According to MS-PBEl, a Fe_Cr center in TaCrGa in C2/m, no. 12 (substituted fraction x = 1/12) (remark: doubtful: it includes the strain energy of another functional's geometry) has a substitution energy of -0.08 eV.

At the HSE06 level, a Hf_Sc center in Sc2CrSbO8 in Cmmm, no. 65 (substituted fraction x = 1/8) (remark: doubtful: it includes the strain energy of another functional's geometry) shows a substitution energy of -2.14 eV.